First-principles data

fcc Ir | r²SCAN+rVV10 | volumetric mass density: 22.67 g cm⁻³ | energy relative to competing phases: 0 meV per atom | cohesive energy per atom: 7.60 eV atom⁻¹ | DOS at EF: 0.86 per eV per atom [observed: density 22.5 g/cm³ (fcc, 293 K), cohesive energy 6.93 eV per atom (fcc, 0 K)]
ZrSiO4 in I41/amd, Al-N pair (AlSi–NO) | HSE06 (remark: Al_Si–N_O(+4) has rearranged away from the named sites; N_O(+5) can rearrange into a lower defect; N_O(+5) may not be converged; the host may rearrange around N_O(+5)) | binding energy of the complex for (Al(Si)–N(O))^4+ formed from Al(Si)^- + N(O)^5+ (positive = bound): 4.43 eV
Ce2HfTaN5 in Cmc21 | r²SCAN | largest spin magnetic moment in an atom-centered sphere: 0.79 Bohr magnetons | average spin splitting in the highest 1 eV of occupied states: 0.007 eV | mean spin splitting ⟨ΔEs⟩ of the empty bands (lowest 1 eV): 0.012 eV | maximum current spin polarization: 40 %
BeGaAlO4 in Pnma, temperature: 300 | r²SCAN | r2SCAN BTE lattice thermal conductivity along c at 300 K: 20.15 W/mK
Cd4MgTe5 in R3m | r²SCAN | calculated direct band gap: 1.387 eV
ZnBeS2 in Pna21 | r²SCAN | specific heat at constant volume at 298 K: 0.589 J g⁻¹ K⁻¹
La3IrAg in P-1 | r²SCAN | electronic density of states at the Fermi level N(EF): 0.88 per eV per atom
TiCo4Ga3 in I4/mmm | r²SCAN+SOC | orbital moment per Co atom (M ∥ c): 0.032 Bohr magnetons | orbital magnetic moment of cobalt with spins along the a axis: 0.034 Bohr magnetons
wurtzite-derived Mg2PN3 | r²SCAN | m*_DOS (electrons): 0.40 m0 | NC (300 K): 6.3e+18 per cm³ | energy separation to the next conduction band: 0.80 eV | hole effective mass: 1.3 m0 | density of states effective mass of holes: 2.4 m0 | Nv at 300 K: 9.1e+19 per cm³
CaTiIr2Al in I-4m2 | r²SCAN | Re(ε) at 633 nm: 5.4 | ε2 at 633 nm: 20
BaIn2Te4 in Cccm | r²SCAN+rVV10 shifted to the HSE06 gap | calculated absorption onset relative to the band gap: 0.86 eV | optical absorption edge at 10 μm⁻¹ (direct transitions only): 2.72 eV | 589 nm absorption coefficient due to k-conserving transitions: 0.024 per μm | ideal PCE at 0.5 μm absorber thickness (direct transitions only): 8.3 %
CrMoO4 in P-421m | r²SCAN+U | ΔG_OH*: 0.72 eV | η_OER: 0.31 V | ΔG_O* − ΔG_OH*: 1.54 eV | absolute difference between 1.6 eV and the free energy change of the OH-to-O step: 0.06 eV